First-principles data

Q: What does r2SCAN+U shifted to the HSE06 gap give for SrCuNiF6 (C2)?
A: The refractive index n for 589 nm light polarised at 41° to the c axis is 1.43, the refractive index for 589 nm light polarised at an angle of 44° to the a-axis is 1.46 and the refractive index n_b at 589 nm is 1.47.

Task: estimate the r2SCAN+U shifted to the HSE06 gap result for CrBF₅ (C2/c, monoclinic).
Answer: refractive index n at 589 nm for polarisation normal to (100) 1.36, refractive index n_b at 589 nm 1.36 and n_c(589 nm) 1.40

Q: What does r2SCAN+U shifted to the HSE06 gap give for W₂AlMnO₈ (P1̄, triclinic)?
A: The refractive index for 589 nm light polarised at an angle of 36° to the a-axis is 2.48, the RI at 589 nm (vibration direction 33° from b) is 2.65 and the refractive index n for 589 nm light polarised at 51° to the c axis is 2.83.

Q: What does r2SCAN+rVV10 shifted to the HSE06 gap give for C₇H₁₈N₂ (Cmc2₁, orthorhombic)?
A: The a-axis refractive index at 589 nm is 1.60, the refractive index n_b at 589 nm is 1.60 and the n_c(589 nm) is 1.62.

Task: estimate the r2SCAN shifted to the HSE06 gap result for HfAuF₆ (I4/mmm, tetragonal).
Answer: n_o(589 nm) 1.66 and n_c(589 nm) 1.50

Q: What does r2SCAN shifted to the HSE06 gap give for RhNaF₄ (P2₁/c, monoclinic)?
A: The refractive index for 589 nm light polarised at an angle of 3° to the a-axis is 1.71, the refractive index n_b at 589 nm is 1.73 and the refractive index (589 nm, nearly ⊥ ab plane) is 1.82.

Task: estimate the r2SCAN+U shifted to the HSE06 gap result for U₂P₃O₁₂ (Cc, monoclinic).
Answer: refractive index n_b at 589 nm 1.62, refractive index for 589 nm light polarised at an angle of 54° to the a-axis 1.65 and refractive index n for 589 nm light polarised at 19° to the c axis 1.70

Task: estimate the r2SCAN+rVV10 shifted to the HSE06 gap result for ZrAg₂Tl₂Se₄ (C2/m, monoclinic).
Answer: n(589 nm, E ⊥ ab) 3.89, refractive index n_b at 589 nm 3.94 and a-axis refractive index at 589 nm 5.13

Q: What does r2SCAN+rVV10 shifted to the HSE06 gap give for Cs3GaP2 (P21/c)?
A: The refractive index for 589 nm light polarised at an angle of 10° to the a-axis is 2.40, the refractive index n_b at 589 nm is 2.90 and the refractive index n for 589 nm light polarised at 19° to the c axis is 3.07.

Q: What does r2SCAN+rVV10 shifted to the HSE06 gap give for C₈H₁₄INO₂Si (P2₁, monoclinic)?
A: The refractive index n_b at 589 nm is 1.67, the refractive index for 589 nm light polarised at an angle of 51° to the a-axis is 1.74 and the refractive index n for 589 nm light polarised at 39° to the c axis is 1.82.

Q: What does r2SCAN+rVV10 shifted to the HSE06 gap give for C₁₃H₂₈N₂O₁₃ (P1, triclinic)?
A: The RI at 589 nm (vibration direction 38° from b) is 1.56, the refractive index for 589 nm light polarised at an angle of 39° to the a-axis is 1.59 and the refractive index n for 589 nm light polarised at 47° to the c axis is 1.61.

Task: estimate the r2SCAN+rVV10 shifted to the HSE06 gap result for C12H9MnO3S (P21/m).
Answer: refractive index for 589 nm light polarised at an angle of 29° to the a-axis 1.86, refractive index n for 589 nm light polarised at 22° to the c axis 2.04 and refractive index n_b at 589 nm 2.14

Task: estimate the r2SCAN shifted to the HSE06 gap result for Cu2(SeO3)2·H2O (P21/c).
Answer: refractive index for 589 nm light polarised at an angle of 32° to the a-axis 1.84, refractive index n_b at 589 nm 1.89 and refractive index n for 589 nm light polarised at 11° to the c axis 1.98

Task: estimate the r2SCAN shifted to the HSE06 gap result for Nb₄BaO₁₁ (P6₃22, hexagonal).
Answer: n_o(589 nm) 2.33 and n_c(589 nm) 2.43

Q: What does r2SCAN shifted to the HSE06 gap give for ZnYLiP₂ (P3m1, trigonal)?
A: The n_o(589 nm) is 4.09 and the n_c(589 nm) is 4.19.

Task: estimate the r2SCAN shifted to the HSE06 gap result for Ag₃Ca₂F₇ (Cmc2₁, orthorhombic).
Answer: a-axis refractive index at 589 nm 1.61, refractive index n_b at 589 nm 1.64 and n_c(589 nm) 1.62